First-principles data

Cu2 O4 Si1 [I4_1/amd, #141], temperature: 300 / r²SCAN+U / four-phonon scattering fraction for heat-carrying modes at room temperature from the Boltzmann transport equation with r2SCAN+U: 8.2 % / mean free path at which the normalized cumulative κph reaches 0.5 at room temperature in r²SCAN+U BTE calculations: 50.9 nm / enhancement of lattice thermal conductivity by isotopic purification at room temperature (r2SCAN+U): 1.8 %
Ag2 As1 Bi1 Ni2 O12 V2 [I4_1/acd, #142], temperature: 300 / r²SCAN+U / four-phonon scattering fraction for heat-carrying modes at room temperature from the Boltzmann transport equation with r2SCAN+U: 19.0 % / mean free path at which the normalized cumulative κph reaches 0.5 at room temperature in r²SCAN+U BTE calculations: 1.3 nm
Ca2AgNi2V3O12 [P21/c], temperature: 300 / r²SCAN+U / four-phonon scattering fraction for heat-carrying modes at room temperature from the Boltzmann transport equation with r2SCAN+U: 18.0 % / mean free path at which the normalized cumulative κph reaches 0.5 at room temperature in r²SCAN+U BTE calculations: 3.0 nm